{"compound": "rhombohedral GeIBr", "space_group": "R-3m, no. 166", "method": "a calculation of effective masses (r2SCAN on HSE06+D3's structure, without spin-orbit coupling)", "electron mass in the lightest direction [mₑ]": 0.27, "electron mass in the heaviest direction [mₑ]": 5.44, "density-of-states mass of the electrons [mₑ]": 0.58, "electrons' distance to the next band at their edge [eV]": 0.23, "electrons' least distance to the next band, among the states near their edge [eV]": 0.10, "distance from the electrons' edge to the other spin's [eV]": 0.00}